At the PBE level, Cr2MoSi6 (C222, no. 21) shows a unit cell volume (18 atoms) of 225.0 Å³.
At the SevenNet-0 (machine-learned potential) level, MoO6W (P4cc, no. 103) shows a unit cell volume (16 atoms) of 229.8 Å³.
According to PBEsol, CrB-type manganese monoboride has a unit cell volume (8 atoms) of 64.40 Å³ and a volume per atom of 8.050 Å³.
According to PBE, HgY2Zn3 (P6/mmm, no. 191) has a unit cell volume of 256.2 Å³ and a number of formula units Z of 2.
At the PBEsol level, InK2Sr (P4/mmm, no. 123) shows a unit cell volume of 190.4 Å³ and a number of formula units Z of 1.
According to r2SCAN, IrNiS4V (Imma, no. 74) has a unit cell volume of 465.6 Å³ and a number of atoms in the cell of 28.
According to r²SCAN+rVV10, Cl4K3Tl (I4/mmm, no. 139) has a unit cell volume (16 atoms) of 493.3 Å³ and a volume per atom of 30.83 Å³.
At the r2SCAN level, Al6Ga2Mn (P-62m, no. 189) shows a unit cell volume (9 atoms) of 138.6 Å³.
According to r²SCAN+rVV10, Sr2Sn(Se4)(OH)6·6H2O (P-1, no. 2) has a unit cell volume of 408.5 Å³, a number of formula units Z of 1 and a volume per atom of 11.04 Å³.
At the r2SCAN level, Al3Mo2Si (C2, no. 5) shows a unit cell volume of 175.7 Å³ and a number of formula units Z of 2.
At the PET-OMat-S (machine-learned potential) level, AgSb4Sn5 (I4/mmm, no. 139) shows a unit cell volume of 576.0 Å³, a number of formula units Z of 2 and a volume per atom of 28.80 Å³.
At the SevenNet-0 (machine-learned potential) level, AgCuGaInO4 (P3m1, no. 156) shows a unit cell volume (Z = 1) of 107.0 Å³.
According to WC, β-molybdenum digermanide (I4/mmm, no. 139) has a unit cell volume (Z = 2) of 90.79 Å³.
At the HSE06 level, AsBe2Ge2P3 (C2, no. 5) shows a unit cell volume of 286.0 Å³ and a number of formula units Z of 2.
At the LAK level, CSi5 (P3m1, no. 156) shows a unit cell volume of 102.1 Å³, a number of atoms in the cell of 6 and a volume per atom of 17.02 Å³.
According to PBEsol, TiWCO (R3m) has a unit cell volume (hexagonal axes, 12 atoms) of 124.4 Å³.
According to SevenNet-l3i5 (machine-learned potential), Ge15Si (P3m1, no. 156) has a unit cell volume of 377.4 Å³ and a number of formula units Z of 1.
According to PBEsol, Al3As3GaP (Cm, no. 8) has a unit cell volume (16 atoms) of 355.5 Å³ and a volume per atom of 22.22 Å³.
At the PET-MAD-S 1.6+D3(BJ) (machine-learned potential) level, AlGa2N4Y (I-4, no. 82) shows a unit cell volume (16 atoms) of 199.0 Å³.
At the r2SCAN level, O25Pb7Si6Th3 (P3, no. 143) shows a unit cell volume of 611.7 Å³, a number of atoms in the cell of 41 and a volume per atom of 14.92 Å³.
At the PBEsol level, Na6LaLuAs4 (C2/m) shows a unit cell volume (24 atoms) of 541.1 Å³ and a volume per atom of 22.55 Å³.
According to r²SCAN+rVV10, AgGaS4Zn2 (I-42m, no. 121) has a unit cell volume (Z = 2) of 323.8 Å³ and a volume per atom of 20.24 Å³.
At the PET-OMAD-S (machine-learned potential) level, BaN2Sn (I-42d, no. 122) shows a unit cell volume of 292.5 Å³ and a number of formula units Z of 4.
According to r2SCAN, LaHf5N4 (C2/m) has a unit cell volume of 303.8 Å³ and a number of atoms in the cell of 20.